Calculated properties

r²SCAN+D3 predicts that BaZn2BiSb [Pnma, orthorhombic] has a cell volume (Z = 4) of 565.8 Å³.
DFT-LDA predicts that SO2 [Aea2] has a cell volume V (12 atoms) of 180.8 Å³.
vdW-DF predicts that GeSc2SeTe3 [R3m, rhombohedral] has a cell volume V (hexagonal axes) of 662.5 Å³ and a number of formula units Z of 3.
MACE-MPA-0 (machine-learned potential) gives Sc2Mn2SiGe [Pmn2_1, orthorhombic] (remark: not the ground state) a unit cell volume of 195.5 Å³ and a number of formula units Z of 2.
GGA-PBEsol gives In6NP5 [P3m1] a unit cell volume (Z = 1) of 284.0 Å³.
PET-OMat-S (machine-learned potential) gives MgZnPbTiO6 [R3, rhombohedral] a cell volume (hexagonal axes, 30 atoms) of 349.9 Å³.
GGA-PBE gives Sr2HfTiO6 [Fm-3m, cubic] a volume of the unit cell of 530.4 Å³ and a number of formula units Z of 4.
vdW-DF-cx gives C15 NaPt2 [Fd-3m, cubic] a cell volume V (Z = 8) of 425.1 Å³.
SevenNet-0 (machine-learned potential) predicts that Zn2SnGeW2O12 [P-3, trigonal] has a unit cell volume of 199.5 Å³, a number of atoms in the cell of 18 and a volume per atom of 11.08 Å³.
r²SCAN+rVV10 predicts that Mn2VS3 [Cmcm, orthorhombic] has a conventional cell volume (Z = 4) of 394.6 Å³.
DFT-LDA gives D022 NbPd3 [I4/mmm] a cell volume V (8 atoms) of 116.7 Å³.
vdW-DF2 predicts that VS2 [R-3m] has a unit cell volume (hexagonal axes) of 179.4 Å³ and a number of formula units Z of 3.
r²SCAN gives inverse perovskite La3InN a volume of the conventional unit cell (Z = 1) of 135.5 Å³.
r²SCAN predicts that CsPuF5 [C2/c, monoclinic] has a unit cell volume (Z = 4) of 747.0 Å³ and a volume per atom of 26.68 Å³.
r²SCAN+rVV10 predicts that CdZnAs2 [Pca2_1, orthorhombic] has a unit cell volume (16 atoms) of 341.4 Å³.
HSE gives CaGe4O9 [P321, trigonal] a unit cell volume (Z = 3) of 517.4 Å³ and a volume per atom of 12.32 Å³.
r²SCAN+rVV10 predicts that SnTe3 [P4/mmm, tetragonal] has a unit cell volume of 127.2 Å³ and a number of atoms in the cell of 4.
r²SCAN+U gives K2Mn2V9O17 [P2_1/m, monoclinic] a unit cell volume (Z = 2) of 733.8 Å³.
GGA-PBE predicts that TaNbCP [P-6m2] has a volume of the conventional unit cell (Z = 1) of 66.08 Å³ and a volume per atom of 16.52 Å³.
HSE gives CsCdInP2 [C2/m, monoclinic] a volume of the unit cell (Z = 4) of 620.6 Å³.
rVV10 predicts that C12H12Cl12 [P-1, triclinic] has a unit-cell volume (36 atoms) of 491.4 Å³.
optB86b-vdW gives RbCsZn2P2 [P-3m1, trigonal] a unit cell volume of 161.9 Å³, a number of formula units Z of 1 and a volume per atom of 26.98 Å³.
r²SCAN+rVV10 predicts that HgCd2Te3 [Cmc2_1, orthorhombic] has a unit cell volume of 832.1 Å³, a number of formula units Z of 4 and a volume per atom of 34.67 Å³.
BEEF-vdW predicts that Mg2LaPt [Cmcm, orthorhombic] has a unit cell volume of 383.7 Å³ and a number of atoms in the cell of 16.
r²SCAN predicts that In4GaSb4As [I-4m2, tetragonal] has a unit cell volume of 651.6 Å³, a number of atoms in the cell of 20 and a volume per atom of 32.58 Å³.
optB88-vdW gives LiYRhSb [F-43m, cubic] a unit cell volume of 298.0 Å³ and a number of formula units Z of 4.
r²SCAN predicts that Co2Al [Cmmm] has a volume of the unit cell of 137.2 Å³ and a number of formula units Z of 4.
GGA-PBEsol gives Ga3AsSb2 [Imm2, orthorhombic] a unit cell volume (12 atoms) of 318.1 Å³.
r²SCAN+rVV10 predicts that AgHg2GaSe3S [Cm, monoclinic] has a unit-cell volume (Z = 2) of 411.4 Å³.
MACE-MPA-0 (machine-learned potential) predicts that AgCu5Sn2 [Pm, monoclinic] has a cell volume of 244.5 Å³ and a number of formula units Z of 2.
GGA-PBEsol predicts that LaRu3SiSb [P-6m2, hexagonal] has a volume of the conventional unit cell (6 atoms) of 108.5 Å³.
PET-OMAD-S (machine-learned potential) predicts that TiSb [F-43m] has a unit cell volume (Z = 4) of 234.9 Å³.